Calculated properties

r²SCAN predicts that GeNi8Sn2 (Immm) has a perceptual lightness L* of 79, an a* value of 1, a CIELAB b* of 12 and a chroma C* of 12.

r²SCAN predicts that Ir3La (R-3m) has a perceptual lightness L* of 83, an a* value of 1, a CIELAB b* of 3 and a chroma C* of 3.